Simulation summary

| Crystal | Symmetry | Method | Remark | Energy above hull [meV/atom] | Density [g/cm³] |
|---|---|---|---|---|---|
| Nd10S19 | P4_2/n | r2SCAN | 4f levels left out | 0.0 | 5.22 |
| Rb2TbBiSe4 | P2/m | r2SCAN+rVV10 | 4f levels left out | 0.0 | 5.73 |